DFT results

Compound & Space group & Case & Method & Lattice thermal conductivity (a) [W/(m K)] & Lattice thermal conductivity (b) [W/(m K)] & Lattice thermal conductivity (c) [W/(m K)] \\
\hline
Se3 Sn2 Te1 & #6 & at 600 K & r2SCAN+rVV10 & 0.50 & 2.8 & 2.9 \\